Computed values

NaYbMnS3 (P21/m) was studied in DFT-r2SCAN, where its magnetic moment per atom equals 0.00 μB per atom.
CuFeCrO4 (P4122) was studied in r²SCAN+U, where its E_above_hull equals 39 meV atom⁻¹ and its ρ_calc equals 5.39 g/cm^3.
Y2PtGa (P4/mmm) was studied in DFT-r2SCAN, where its formation energy from the elements equals -0.97 eV/atom.
Within r²SCAN + SOC, electrons in the conduction band of half-Heusler TaRhSn (remark: The undoped crystal's own electrons and holes change the coefficient by 10 μV/K or more up to 10¹⁸ per cm³ at 900 K, and the second set's often at heavier doping and lower temperature too. Those values hang on the gap, and on giving electrons and holes the same relaxation time. HSE06 gives these bands a gap of 1.45 eV) is found to have a thermoelectric power at 600 K and a carrier density of 1e+18 cm⁻³ of -552 μV/K, a thermoelectric power at 600 K and a carrier density of 1e+19 cm⁻³ of -355 μV/K, a thermoelectric power at 600 K and a carrier density of 1e+20 cm⁻³ of -172 μV/K and a thermoelectric power at 600 K and a carrier density of 1e+21 cm⁻³ of -64 μV/K.
Rb2KUBr8 (P2/m) was studied in r²SCAN+U, where its effective density of states at the valence band edge at 300 K equals 3.6e+20 cm^-3, its ΔE to next VB (same spin) equals 0.34 eV and its splitting between the highest spin-up and highest spin-down valence states equals 0.01 eV.
Y₂Au₂In (P4/mbm) was studied in r²SCAN, with independent particles, where its 193 nm k value of the film equals 1.59, its n_film(193 nm) equals 1.41 and its thickness for OD 3 at 193 nm equals 69 nm.
Within DFT-r2SCAN, Hf3TiSi4 (Pm) is found to have a DOS at EF of 0.21 per eV per atom.
Within DFT-r2SCAN, PbCuP2O7 (P21/c) (at 300 K) is found to have a median mean free path of heat-carrying phonons of 15 nm, a median group velocity of heat-carrying phonons of 1.9 km/s and a median phonon scattering time for heat-carrying modes of 7.3 ps.
the PbFCl-type NdSF (001)/rhombohedral RbLaSe₂ (0001) interface, lattice match 2 was studied in r²SCAN+rVV10 with HSE06 band edges (remark: 4f levels left out), where its valence-band offset (NdSF minus RbLaSe₂) equals -2.13 eV and its conduction-band offset (NdSF minus RbLaSe₂) equals -2.95 eV.
the BaSr₃Be₄Si₄ (011̄4) surface (P3̄m1) was studied in DFT-r2SCAN, where its surface energy equals 0.90 J m⁻².
Be₄CdTe₅ (I4̄m2) was studied in DFT-r2SCAN, where its volume equals 24.9 Å³ per atom.
A Hᵢ center in BaMgO₂ (Cmcm) was studied in DD-RSH-CAM, where its ε(1+/1−) − Ev equals 4.72 eV and its Ec − ε(1+/1−) equals 1.52 eV.
RuIrSi₂ (Cm) was studied in DFT-r2SCAN, where its bulk modulus B0 equals 264 GPa.
LaAg₂F₆ (C2/m) was studied in DFT-r2SCAN, where its occupation n_2p per F atom equals 5.6 and its F 2p-band center vs. EF (occupied states) equals -3.98 eV.
BaB₂HfO₆ (R3̄) (+2% uniaxial strain along [11-20], other dimensions held) was studied in DFT-r2SCAN, where its calculated energy gap equals 5.22 eV.
Within r²SCAN+rVV10, Ag₂SiTe₂Se (Cmc2₁) is found to have a single-crystal elastic constant C44 of 10.4 GPa, a single-crystal elastic constant C55 of 14.0 GPa and a single-crystal elastic constant C66 of 13.2 GPa.
Within r²SCAN with hybrid band edges, amorphous BaTiO3 on GaN (remark: a learned potential made the glass) is found to have a valence band offset (barrier for holes) of 0.831 eV.
Cu₂AuSbS₄ (I4̄2m) was studied in DFT-r2SCAN, where its DOS(EF) (with SOC) equals 0.05 per eV per atom.
InSn₂ (C2/m) was studied in DFT-r2SCAN, where its Im ε_inter at ħω = 0.5 eV equals 116, its Im ε_inter at ħω = 0.75 eV equals 69, its Im ε_inter at ħω = 1 eV equals 51, its Im ε_inter at ħω = 1.25 eV equals 45, its Im ε_inter at ħω = 1.5 eV equals 39 and its Im ε_inter at ħω = 2 eV equals 23.
Within HSE06 + SOC, electrons in MgGa2Se4 (I-4) is found to have a thermoelectric power at 300 K and a carrier density of 1e+18 cm⁻³ of -291 μV/K, a thermoelectric power at 300 K and a carrier density of 1e+19 cm⁻³ of -119 μV/K and a thermoelectric power at 300 K and a carrier density of 1e+20 cm⁻³ of -32 μV/K.
orthorhombic Li₂NiO₂ was studied in r²SCAN+U, where its E_above_hull equals 56 meV atom⁻¹ and its ρ_calc equals 3.76 g/cm^3.
wurtzite-stannite Cu₂ZnGeS₄ was studied in DFT-r2SCAN, where its volume equals 18.5 Å³ per atom.
Within r²SCAN+rVV10, Pb3Ge5Br16 (Cm) is found to have a volume of 32.9 Å³ per atom.
Within DFT-r2SCAN, NiPdSn (P21/m) is found to have a DOS(EF) (with SOC) of 0.42 per eV per atom.
HfZrTiNi3PdAs4 (Pm) was studied in DFT-r2SCAN, where its bulk modulus B0 equals 144 GPa.
Within DFT-r2SCAN, Fr2RbZnF6 (Fm-3m) is found to have a DOS at EF of 0.72 per eV per atom.
Within DFT-r2SCAN, Ba₅Zn₅In (P6̄m2) (remark: metallic, and in good metals electrons carry most of the heat) is found to have a B/G of 1.93, a compressional wave velocity of 2.83 km/s, a shear-wave speed cs of 1.57 km/s, a vm of 1.74 km/s, a TD of 164 K and a theoretical minimum κL of 0.33 W/mK.
PtNi6Cu (P4/mmm) was studied in DFT-HSE06, where its calculated energy gap equals 0.00 eV.
AgAu₂Sb (Pmmm) was studied in DFT-HSE06 (remark: doubtful), where its mean Fermi velocity ⟨vF⟩ equals 13.53 10⁵ m/s.
Li₄(OH)₃I (P2₁/m) was studied in DFT-r2SCAN, where its volume equals 13.4 Å³ per atom.
Within diffusion Monte Carlo on cohesion (with LDA's fixed nodes), Ba₂CaSeO₆ (Fm3̄m) is found to have a diffusion Monte Carlo cohesive energy of 4.86 eV/atom.
Mg4SnTeSe4 (Cm) was studied in PBEsol0, where its calculated energy gap equals 2.82 eV.